{"formula": "Bi2SbTe3", "sg": "P3m1", "xc": "PBE+D3(BJ)", "unit cell volume (12 atoms) [Å³]": 390.9}
{"formula": "orthorhombic Mn₇S₃Te₄", "sg": "Imm2, orthorhombic", "xc": "GGA-PBEsol", "remark": "not the ground state", "unit-cell volume [Å³]": 712.4, "number of atoms in the cell": 28}
{"formula": "TiCl4", "sg": "P21/c", "xc": "PET-MAD (a learned potential that was trained on r²SCAN), at its own relaxed structure and not DFT's", "volume of the conventional unit cell [Å³]": 634.0, "number of formula units Z": 4}
{"formula": "tetragonal Sr₄CaZn", "sg": "P4/mmm, tetragonal", "xc": "HISS", "cell volume V (6 atoms) [Å³]": 277.5}
{"formula": "orthorhombic TlCdO₂Cl", "sg": "Pmmn, orthorhombic", "xc": "rev-vdW-DF2", "conventional cell volume (10 atoms) [Å³]": 193.2}
{"formula": "trigonal Sr₃S₂Se", "sg": "P-3m1, trigonal", "xc": "GGA-PBEsol", "unit cell volume (6 atoms) [Å³]": 165.6}
{"formula": "CrMoNi6", "sg": "Pmm2", "xc": "PET-OMat-S (machine-learned potential)", "cell volume [Å³]": 91.18, "number of formula units Z": 1}
{"formula": "trigonal Ba₃Mn₂Cd₄Sb₆", "sg": "P-3m1, trigonal", "xc": "r²SCAN+rVV10", "conventional cell volume (15 atoms) [Å³]": 471.3}
{"formula": "monoclinic GeSiN₂O", "sg": "Cm, monoclinic", "xc": "GGA-PBEsol", "unit cell volume [Å³]": 129.1, "number of formula units Z": 2, "volume per atom [Å³]": 12.91}
{"formula": "orthorhombic CoGaSb₂", "sg": "Cmce, orthorhombic", "xc": "r²SCAN+rVV10", "cell volume V [Å³]": 625.9, "number of atoms in the cell": 32, "volume per atom [Å³]": 19.56}
{"formula": "tetragonal Zr₂GeO₆", "sg": "I4/mmm, tetragonal", "xc": "SevenNet-l3i5 (machine-learned potential)", "volume of the unit cell [Å³]": 194.1, "number of atoms in the cell": 18}
{"formula": "trigonal Zn₃Se₂Te", "sg": "P3m1, trigonal", "xc": "PET-OMAD-S (machine-learned potential)", "volume of the unit cell (12 atoms) [Å³]": 290.9}
{"formula": "orthorhombic Zr₂ZnN", "sg": "Cmcm, orthorhombic", "xc": "HISS", "unit cell volume (Z = 4) [Å³]": 248.7}
{"formula": "monoclinic Fe₄Co₄SiGe₃", "sg": "Pm, monoclinic", "xc": "r²SCAN", "unit cell volume (12 atoms) [Å³]": 141.5}
{"formula": "monoclinic CsGaP₂", "sg": "P2₁, monoclinic", "xc": "r²SCAN", "cell volume (Z = 2) [Å³]": 223.0, "volume per atom [Å³]": 27.88}
{"formula": "orthorhombic MnFe₂B₄", "sg": "Immm, orthorhombic", "xc": "r²SCAN", "cell volume V (Z = 2) [Å³]": 110.9, "volume per atom [Å³]": 7.920}
{"formula": "AlTaO4", "sg": "Pbcn", "xc": "GGA-PBEsol", "unit cell volume (24 atoms) [Å³]": 240.5, "volume per atom [Å³]": 10.02}
{"formula": "hexagonal GaSn", "sg": "P6₃/mmc, hexagonal", "xc": "WC", "cell volume [Å³]": 96.34, "number of formula units Z": 2}
{"formula": "tetragonal Hf₈Pd₁₁", "sg": "P4mm, tetragonal", "xc": "r²SCAN", "unit cell volume (19 atoms) [Å³]": 343.3, "volume per atom [Å³]": 18.07}
{"formula": "CaCdI4", "sg": "P2/m", "xc": "PBE+D4", "unit-cell volume (6 atoms) [Å³]": 223.9}
{"formula": "orthorhombic TlBeF₃", "sg": "Pnma, orthorhombic", "xc": "r²SCAN", "volume of the conventional unit cell [Å³]": 309.6, "number of formula units Z": 4, "volume per atom [Å³]": 15.48}
{"formula": "orthorhombic Na₃RhH₄", "sg": "Cmcm, orthorhombic", "xc": "r²SCAN", "unit cell volume (Z = 4) [Å³]": 425.0}
{"formula": "monoclinic Ti₂Ru₃BiSb", "sg": "Cm, monoclinic", "xc": "HSE", "unit cell volume (14 atoms) [Å³]": 237.7}
{"formula": "tetragonal CsAgI₂", "sg": "P4/nmm, tetragonal", "xc": "r²SCAN", "unit-cell volume (8 atoms) [Å³]": 346.5, "volume per atom [Å³]": 43.31}